DFT results

Cu1 Pt2 Y1 (P4/mmm, #123), constrained to the YPt2Pd lattice by HSE06 → lowest Γ-point phonon frequency excluding acoustic modes (imaginary reported as negative) 51.47 cm⁻¹
Ta2TiVFe2 (C2/m) by HSE06 → mean atomic volume 14.0 Å3/atom
Ni3 Pd3 Pt2 (Immm, #71) by r²SCAN → magnetic moment 0.56 Bohr magnetons per atom
Co2 Nb1 Ru1 (P4/mmm, #123) by r²SCAN → average Bader volume per Nb atom 12.4 Å³, average Bader volume per Co atom 12.0 Å³, average Bader volume per Ru atom 16.2 Å³